Simulation summary

| Formula | Space group | System | Theory | Remark | Result |
|---|---|---|---|---|---|
| ErAgTe2 | P-421m | - | PBEsol | - | E_form -0.9 eV atom⁻¹ |
| zirconium vanadium fluoride (ZrVF6) | Fm-3m, No. 225 | - | r2SCAN+U | - | average on-site IFC (Zr) 485 N/m; average on-site IFC (V) 255 N/m; average on-site IFC (F) 127 N/m |
| amorphous La2Si2O7 | - | carbon dopant on a silicon site (CSi), site average | HSE06 | this method failed its lab check; a learned potential made the glass | (0/-) level relative to the valence band maximum 5.00 eV; (0/-) level's depth below the conduction band minimum 0.84 eV; (-/2-) level relative to the valence band maximum 3.14 eV; (-/2-) level's depth below the conduction band minimum 2.70 eV; (0/2-) level relative to the valence band maximum 4.07 eV; (0/2-) level's depth below the conduction band minimum 1.77 eV |
| barium silver bismuth oxide (Ba3AgBi4O12) | I4/mmm, No. 139 | - | r2SCAN | - | net magnetization 0.0 μB/atom |